DFT results

In5 Mg1 Sc6 (space group Immm); r²SCAN; absorption of a small sphere in water (400 to 700 nm) 17 μm²/μm³; absorption of a small sphere in water (700 to 1350 nm) 3.9 μm²/μm³
Cu1 Pd6 Sn2 (space group P4_2/mnm); r²SCAN; absorption of a small sphere in water (400 to 700 nm) 25 μm²/μm³; absorption of a small sphere in water (700 to 1350 nm) 5.1 μm²/μm³
Ag5 O6 Pb2 (space group P-31m); r²SCAN; absorption of a small sphere in water (400 to 700 nm) 9.7 μm²/μm³; absorption of a small sphere in water (700 to 1350 nm) 2.6 μm²/μm³
Al2 Au5 Ga2 (space group P-1); r²SCAN; absorption of a small sphere in water (400 to 700 nm) 12 μm²/μm³; absorption of a small sphere in water (700 to 1350 nm) 3.6 μm²/μm³
S2 Sc6 Se3 Te1 (space group C2/m); r²SCAN; absorption of a small sphere in water (400 to 700 nm) 31 μm²/μm³; absorption of a small sphere in water (700 to 1350 nm) 8.7 μm²/μm³
La2 O3 Y1 (space group P-3m1); r²SCAN; absorption of a small sphere in water (400 to 700 nm) 60 μm²/μm³; absorption of a small sphere in water (700 to 1350 nm) 4.9 μm²/μm³
Ti5NbZn2 (space group I4/mmm); r²SCAN; absorption of a small sphere in water (400 to 700 nm) 14 μm²/μm³; absorption of a small sphere in water (700 to 1350 nm) 5.4 μm²/μm³
Nb2 O6 Sr1 Ti2 (space group P4/mmm); r²SCAN+U; absorption of a small sphere in water (400 to 700 nm) 21 μm²/μm³; absorption of a small sphere in water (700 to 1350 nm) 9.4 μm²/μm³
Sr2Pt3AgSi4 (space group P-4m2); r²SCAN; absorption of a small sphere in water (400 to 700 nm) 31 μm²/μm³; absorption of a small sphere in water (700 to 1350 nm) 5.2 μm²/μm³
Sc3Pd2Ga3 (space group P-62m); r²SCAN; absorption of a small sphere in water (400 to 700 nm) 18 μm²/μm³; absorption of a small sphere in water (700 to 1350 nm) 4.5 μm²/μm³
Ca1 Cu1 Ni1 Si1 (space group R3m); r²SCAN; absorption of a small sphere in water (400 to 700 nm) 29 μm²/μm³; absorption of a small sphere in water (700 to 1350 nm) 4.1 μm²/μm³
SrRh2Si2 (space group Fddd); r²SCAN; absorption of a small sphere in water (400 to 700 nm) 21 μm²/μm³; absorption of a small sphere in water (700 to 1350 nm) 8.0 μm²/μm³
Sc2 Zn17 (space group R-3m); r²SCAN; absorption of a small sphere in water (400 to 700 nm) 8.9 μm²/μm³; absorption of a small sphere in water (700 to 1350 nm) 4.6 μm²/μm³
Pt3 Sc2 Zr1 (space group Cmmm); r²SCAN; absorption of a small sphere in water (400 to 700 nm) 30 μm²/μm³; absorption of a small sphere in water (700 to 1350 nm) 5.2 μm²/μm³
Cr1 V1 W6 (space group Cmmm); r²SCAN; absorption of a small sphere in water (400 to 700 nm) 11 μm²/μm³; absorption of a small sphere in water (700 to 1350 nm) 4.1 μm²/μm³
Co1 Ir1 La4 (space group Cmmm); r²SCAN; absorption of a small sphere in water (400 to 700 nm) 19 μm²/μm³; absorption of a small sphere in water (700 to 1350 nm) 4.0 μm²/μm³
CeMnAl2 (space group Cmcm); r²SCAN; absorption of a small sphere in water (400 to 700 nm) 12 μm²/μm³; absorption of a small sphere in water (700 to 1350 nm) 4.0 μm²/μm³
Ga3 Mg2 Ni4 (space group Cmce); r²SCAN; absorption of a small sphere in water (400 to 700 nm) 21 μm²/μm³; absorption of a small sphere in water (700 to 1350 nm) 4.4 μm²/μm³
Ag2 Ge1 La1 Sn1 (space group I4mm); r²SCAN; absorption of a small sphere in water (400 to 700 nm) 15 μm²/μm³; absorption of a small sphere in water (700 to 1350 nm) 6.9 μm²/μm³
Au1 C2 Sb1 Sc4 (space group P-6m2); r²SCAN; absorption of a small sphere in water (400 to 700 nm) 15 μm²/μm³; absorption of a small sphere in water (700 to 1350 nm) 7.6 μm²/μm³
Cu1 F6 Zn1 (space group R-3); r²SCAN; absorption of a small sphere in water (400 to 700 nm) 38 μm²/μm³; absorption of a small sphere in water (700 to 1350 nm) 9.8 μm²/μm³
Al1 Ru3 Zr2 (space group P4/mmm); r²SCAN; absorption of a small sphere in water (400 to 700 nm) 9.1 μm²/μm³; absorption of a small sphere in water (700 to 1350 nm) 5.9 μm²/μm³
Mo4 Nb5 Ru1 (space group P4/mmm); r²SCAN; absorption of a small sphere in water (400 to 700 nm) 11 μm²/μm³; absorption of a small sphere in water (700 to 1350 nm) 3.5 μm²/μm³
Bi4 Cu1 Rh3 Sr2 (space group P-4m2); r²SCAN+rVV10; absorption of a small sphere in water (400 to 700 nm) 26 μm²/μm³; absorption of a small sphere in water (700 to 1350 nm) 7.4 μm²/μm³
In3 Sn3 Sr2 (space group Pmmm); r²SCAN; absorption of a small sphere in water (400 to 700 nm) 12 μm²/μm³; absorption of a small sphere in water (700 to 1350 nm) 2.5 μm²/μm³
Mg1 Rh2 Sn4 (space group R-3m); r²SCAN; absorption of a small sphere in water (400 to 700 nm) 20 μm²/μm³; absorption of a small sphere in water (700 to 1350 nm) 5.6 μm²/μm³
Mg6 Ni5 (space group Immm); r²SCAN; absorption of a small sphere in water (400 to 700 nm) 20 μm²/μm³; absorption of a small sphere in water (700 to 1350 nm) 4.7 μm²/μm³
CaRh4In6 (space group I-42m); r²SCAN; absorption of a small sphere in water (400 to 700 nm) 22 μm²/μm³; absorption of a small sphere in water (700 to 1350 nm) 5.9 μm²/μm³
In1 Ti2 V1 (space group P4/mmm); r²SCAN; absorption of a small sphere in water (400 to 700 nm) 10 μm²/μm³; absorption of a small sphere in water (700 to 1350 nm) 4.7 μm²/μm³
Ba1 In5 Ir1 (space group P4/mmm); r²SCAN; absorption of a small sphere in water (400 to 700 nm) 19 μm²/μm³; absorption of a small sphere in water (700 to 1350 nm) 4.3 μm²/μm³
Au17 Ca2 (space group R-3m); r²SCAN; absorption of a small sphere in water (400 to 700 nm) 27 μm²/μm³; absorption of a small sphere in water (700 to 1350 nm) 3.4 μm²/μm³
Au1 Mg8 Pd2 (space group C2/m); r²SCAN; absorption of a small sphere in water (400 to 700 nm) 19 μm²/μm³; absorption of a small sphere in water (700 to 1350 nm) 2.7 μm²/μm³